Computed values

Calculations on SmFe4Al8 (space group I4/mmm) with r2SCAN meta-GGA yield a Sm 5d orbital occupancy per atom of 2.6, a mean energy of the filled samarium 5d states measured from the Fermi level of -2.61 eV, a Fe 3d orbital occupancy per atom of 6.9, a mean energy of the filled iron 3d states measured from the Fermi level of -2.28 eV, an Al 3p orbital occupancy per atom of 2.3 and a mean energy of the filled aluminum 3p states measured from the Fermi level of -3.77 eV.

Calculations on BaSr2Cu3O6 (space group P4/mmm) with r2SCAN+U yield a Ba 5p orbital occupancy per atom of 5.9, a mean energy of the filled barium 5p states measured from the Fermi level of -10.88 eV, a Cu 3d orbital occupancy per atom of 9.3, a mean energy of the filled copper 3d states measured from the Fermi level of -3.27 eV, an O 2p orbital occupancy per atom of 5.2 and a mean energy of the filled oxygen 2p states measured from the Fermi level of -2.20 eV.

With r2SCAN meta-GGA, we obtain for orthorhombic BaLa$_5$Zn$_6$ (space group Cmmm) a Zn 3d orbital occupancy per atom of 9.9 and a mean energy of the filled zinc 3d states measured from the Fermi level of -7.20 eV.

Calculations on orthorhombic Zr$_3$Tc (space group Immm) with r2SCAN meta-GGA yield a Zr 4d orbital occupancy per atom of 3.0, a mean energy of the filled zirconium 4d states measured from the Fermi level of -1.77 eV, a Tc 4d orbital occupancy per atom of 6.3 and a mean energy of the filled technetium 4d states measured from the Fermi level of -1.97 eV.

Calculations on Sr2Ni4ZnGe3 (space group P-4m2) with r2SCAN meta-GGA yield a Ge 4p orbital occupancy per atom of 3.4 and a mean energy of the filled germanium 4p states measured from the Fermi level of -2.99 eV.

Calculations on hexagonal Y$_6$FeBi$_2$ (space group P-62m) with r2SCAN+rVV10 yield a Bi 6p orbital occupancy per atom of 3.8 and a mean energy of the filled bismuth 6p states measured from the Fermi level of -3.11 eV.

Calculations on Ca2Rh4Ga3Sn (space group P-4m2) with r2SCAN meta-GGA yield a Rh 4d orbital occupancy per atom of 8.6, a mean energy of the filled rhodium 4d states measured from the Fermi level of -2.37 eV, a Ga 4s orbital occupancy per atom of 1.3, a mean energy of the filled gallium 4s states measured from the Fermi level of -6.74 eV, a Ga 4p orbital occupancy per atom of 2.2 and a mean energy of the filled gallium 4p states measured from the Fermi level of -2.94 eV.

With r2SCAN meta-GGA, we obtain for monoclinic Y$_6$Ag$_2$N (space group P2$_1$/c) an Y 4d orbital occupancy per atom of 2.0, a mean energy of the filled yttrium 4d states measured from the Fermi level of -1.41 eV, an Ag 4d orbital occupancy per atom of 9.7, a mean energy of the filled silver 4d states measured from the Fermi level of -5.12 eV, a N 2p orbital occupancy per atom of 4.2 and a mean energy of the filled nitrogen 2p states measured from the Fermi level of -3.90 eV.

Calculations on CsYInSe3 (space group P21/m) with r2SCAN+rVV10 yield a Se 4p orbital occupancy per atom of 4.7 and a mean energy of the filled selenium 4p states measured from the Fermi level of -1.96 eV.

With r2SCAN meta-GGA, we obtain for orthorhombic FeGeOS (space group P2$_1$2$_1$2$_1$) an O 2p orbital occupancy per atom of 5.0, an occupied O 2p band centre relative to the VBM of -5.50 eV, a S 3p orbital occupancy per atom of 4.8 and an occupied S 3p band centre relative to the VBM of -3.75 eV.

With r2SCAN+rVV10, we obtain for triclinic C$_{14}$H$_{18}$N$_2$O$_4$ (space group P-1) a N 2p orbital occupancy per atom of 3.4 and an occupied N 2p band centre relative to the VBM of -6.74 eV.

With r2SCAN+rVV10, we obtain for orthorhombic Cs$_2$MgS$_2$ (space group Ibam) a Cs 5p orbital occupancy per atom of 6.0, an occupied Cs 5p band centre relative to the VBM of -8.10 eV, a S 3p orbital occupancy per atom of 5.4 and an occupied S 3p band centre relative to the VBM of -1.03 eV.

With r2SCAN meta-GGA, we obtain for rhombohedral Yb$_2$Ni$_7$ (space group R-3m) an Yb 5d orbital occupancy per atom of 2.3, a mean energy of the filled ytterbium 5d states measured from the Fermi level of -3.00 eV, an Yb 4f orbital occupancy per atom of 13.6, a mean energy of the filled ytterbium 4f states measured from the Fermi level of -0.74 eV, a Ni 3d orbital occupancy per atom of 8.8 and a mean energy of the filled nickel 3d states measured from the Fermi level of -1.96 eV.

Calculations on orthorhombic CsYCdS$_3$ (space group Cmcm) with r2SCAN+rVV10 yield a Cs 5p orbital occupancy per atom of 6.0, an occupied Cs 5p band centre relative to the VBM of -7.50 eV, an Y 4d orbital occupancy per atom of 1.8, a Cd 4d orbital occupancy per atom of 10, an occupied Cd 4d band centre relative to the VBM of -7.70 eV and a S 3p orbital occupancy per atom of 5.0.

Calculations on tetragonal ZnGaAl$_6$ (space group P4/mmm) with r2SCAN meta-GGA yield an Al 3p orbital occupancy per atom of 2.1 and a mean energy of the filled aluminum 3p states measured from the Fermi level of -4.64 eV.

Calculations on monoclinic Tl$_3$Cr$_2$PaSe$_6$ (space group C2/m) with r2SCAN+rVV10 yield a Pa 5f orbital occupancy per atom of 1.7, a mean energy of the filled protactinium 5f states measured from the Fermi level of -1.83 eV, a Se 4p orbital occupancy per atom of 4.5 and a mean energy of the filled selenium 4p states measured from the Fermi level of -3.54 eV.